DFT results

The (0 0 1) facet of manganese fluorotitanate (No. 225) (4.0 Å film) was studied in HSE06, where its mean distance to the closest neighbouring atom equals 1.892 Å, its film thickness measured between the outermost atomic centers equals 3.570 Å and its shortest nearest-neighbor distance equals 1.785 Å.
Mg2SnPbS2Se2 (No. 8) (+2% uniaxial strain along [001], other dimensions held) was studied in r²SCAN, where its mean distance to the closest neighbouring atom equals 2.698 Å, its minimum distance from Pb to its nearest neighbors equals 2.937 Å and its first-shell Pb bond distance (max.) equals 3.312 Å.
Within r²SCAN, AgZnSH (No. 166) (on the lattice of NaZnSH) is found to have a mean distance to the closest neighbouring atom of 2.079 Å and a ⟨dNN⟩ (Ag site, 6-fold coordination) of 2.607 Å.
Within HSE06, ZnSbSe2I (No. 12) (on the lattice of CdSbSe2I) is found to have a mean distance to the closest neighbouring atom of 2.612 Å and a ⟨dNN⟩ (Zn site, 6-fold coordination) of 2.827 Å.
The (0001) facet of Ru2Co5 (No. 166) (14.2 Å film) was studied in r²SCAN, where its mean distance to the closest neighbouring atom equals 2.508 Å, its film thickness measured between the outermost atomic centers equals 12.12 Å and its shortest nearest-neighbor distance equals 2.484 Å.
Within r²SCAN, the (1 1 1) facet of Pd3Cu (No. 221) (11.0 Å film) is found to have a mean distance to the closest neighbouring atom of 2.681 Å, a film thickness measured between the outermost atomic centers of 8.847 Å and a shortest nearest-neighbor distance of 2.661 Å.
Within r²SCAN, LuAgSi (P-62m) (+3.38% shear strain between [1-100] and [11-20]) is found to have a mean distance to the closest neighbouring atom of 2.708 Å, a minimum distance from Ag to its nearest neighbors of 2.596 Å and a first-shell Ag bond distance (max.) of 3.293 Å.
BaAg2TiF8 (P2/m) (+1.5% biaxial strain in the (100) plane, other dimensions held) was studied in r²SCAN, where its mean distance to the closest neighbouring atom equals 2.111 Å.
Within PBEsol, a thin film exposing the (101) face of YNi2Cu4 (about 8 Å thick (on the ordered crystal's own axes), with Au for the outermost Cu) is found to have a mean distance to the closest neighbouring atom of 2.430 Å, a vertical distance between the top and bottom atoms of 6.610 Å and a first-neighbor distance from a substitutional site to the film's host atoms of 2.498 Å.
NbSnS4 (P2/m) (on the lattice of NbPtS4) was studied in r2SCAN+D3(BJ), where its mean distance to the closest neighbouring atom equals 2.460 Å and its ⟨dNN⟩ (Sn site, 6-fold coordination) equals 2.534 Å.
Within r²SCAN, SnSbSe2 (No. 11) (-1.5% biaxial strain in the (001) plane, other dimensions held) is found to have a mean distance to the closest neighbouring atom of 2.653 Å, a minimum distance from Sn to its nearest neighbors of 2.722 Å and a first-shell Sn bond distance (max.) of 3.240 Å.
ZrTi2Se6 (P-31m) (on the lattice of ZrSn2Se6) was studied in r2SCAN+D3(BJ), where its mean distance to the closest neighbouring atom equals 2.625 Å and its ⟨dNN⟩ (Ti site, 6-fold coordination) equals 2.613 Å.
CaCd2Ag2 (No. 139) (on the lattice of CaAu2Ag2) was studied in r²SCAN, where its mean distance to the closest neighbouring atom equals 2.856 Å and its ⟨dNN⟩ (Cd site, 9-fold coordination) equals 2.949 Å.
MnAlSi (No. 139) (on the lattice of MnGaSi) was studied in r²SCAN, where its mean distance to the closest neighbouring atom equals 2.411 Å and its ⟨dNN⟩ (Al site, 10-fold coordination) equals 2.723 Å.
The (11-20) facet of TiNb3C2P2 (No. 156) (8.1 Å film) was studied in r²SCAN, where its mean distance to the closest neighbouring atom equals 2.217 Å, its film thickness measured between the outermost atomic centers equals 7.063 Å and its shortest nearest-neighbor distance equals 2.075 Å.
Au4Ag2Li3 (No. 12) (on the lattice of Au4Cu2Li3) was studied in PBEsol, where its mean distance to the closest neighbouring atom equals 2.658 Å and its ⟨dNN⟩ (Ag site, 12-fold coordination) equals 2.731 Å.
Within PBEsol, the (1 0 0) facet of YPdBi2 (No. 129) (9.2 Å film) is found to have a mean distance to the closest neighbouring atom of 2.872 Å, a film thickness measured between the outermost atomic centers of 7.855 Å and a shortest nearest-neighbor distance of 2.718 Å.
In2Ga3P2Sb3 (No. 160) (on the lattice of In2Al3P2Sb3) was studied in r²SCAN, where its mean distance to the closest neighbouring atom equals 2.572 Å and its ⟨dNN⟩ (Ga site, 4-fold coordination) equals 2.597 Å.
Within r²SCAN, BaLa3Pd (No. 107) (on the lattice of BaSr3Pd) is found to have a mean distance to the closest neighbouring atom of 3.047 Å and an avg. 1NN shell distance (La site) of 3.036 Å.
MnAgZnIn (No. 99) (-2.25% uniaxial strain along [110], other dimensions held) was studied in r²SCAN, where its mean distance to the closest neighbouring atom equals 2.687 Å, its minimum distance from Ag to its nearest neighbors equals 2.692 Å and its first-shell Ag bond distance (max.) equals 3.114 Å.
The (1 0 0) facet of Zr2Ti4MoN7 (No. 12) (9.6 Å film) was studied in PBEsol, where its mean distance to the closest neighbouring atom equals 2.043 Å, its film thickness measured between the outermost atomic centers equals 8.862 Å and its shortest nearest-neighbor distance equals 1.959 Å.
TiTa2W (No. 123) (on the lattice of TiTa2Cr) was studied in r²SCAN, where its mean distance to the closest neighbouring atom equals 2.739 Å and its ⟨dNN⟩ (W site, 8-fold coordination) equals 2.720 Å.
Within r²SCAN, MoCu2Au2 (P-3m1) (on the lattice of MoPd2Au2) is found to have a mean distance to the closest neighbouring atom of 2.743 Å and a ⟨dNN⟩ (Cu site, 12-fold coordination) of 2.777 Å.
LaZn2GaAl (Imm2) (+1% biaxial strain in the (001) plane, other dimensions held) was studied in r²SCAN, where its mean distance to the closest neighbouring atom equals 2.682 Å, its minimum distance from Al to its nearest neighbors equals 2.570 Å and its first-shell Al bond distance (max.) equals 2.623 Å.
MgGa2GeN4 (No. 121) (-1.5% uniaxial strain along [001], other dimensions held) was studied in HSE06, where its mean distance to the closest neighbouring atom equals 1.901 Å, its minimum distance from Mg to its nearest neighbors equals 2.049 Å and its first-shell Mg bond distance (max.) equals 2.049 Å.
Within r²SCAN, ZnSnSe (P3m1) (on the lattice of HgSnSe) (remark: doubtful) is found to have a mean distance to the closest neighbouring atom of 2.994 Å.
Within r²SCAN, the (0 0 1) facet of zinc monoselenide (No. 59) (8.0 Å film) is found to have a mean distance to the closest neighbouring atom of 2.355 Å, a film thickness measured between the outermost atomic centers of 8.630 Å and a shortest nearest-neighbor distance of 2.293 Å.
Within r2SCAN+rVV10, SnGe3Se2Te2 (R3m) (-2.25% uniaxial strain along [1-100], other dimensions held) is found to have a mean distance to the closest neighbouring atom of 2.749 Å, a minimum distance from Ge to its nearest neighbors of 2.653 Å and a first-shell Ge bond distance (max.) of 3.180 Å.
Within r²SCAN, monoclinic tungstia (No. 14) (-3% uniaxial strain along [100], other dimensions held) is found to have a mean distance to the closest neighbouring atom of 1.790 Å, a minimum distance from W to its nearest neighbors of 1.750 Å and a first-shell W bond distance (max.) of 2.187 Å.
PtCoO2 (R-3m) (+1.12% shear strain between [1-100] and [0001]) was studied in r²SCAN, where its mean distance to the closest neighbouring atom equals 1.920 Å, its minimum distance from O to its nearest neighbors equals 1.893 Å and its first-shell O bond distance (max.) equals 2.000 Å.
Within HSE06, the (11-20) facet of BaVF6 (No. 166) (11.1 Å film) is found to have a mean distance to the closest neighbouring atom of 1.948 Å, a film thickness measured between the outermost atomic centers of 9.908 Å and a shortest nearest-neighbor distance of 1.787 Å.
The (11-20) facet of VMo3Ga2C2 (No. 156) (6.0 Å film) was studied in r²SCAN, where its mean distance to the closest neighbouring atom equals 2.171 Å, its film thickness measured between the outermost atomic centers equals 4.801 Å and its shortest nearest-neighbor distance equals 1.911 Å.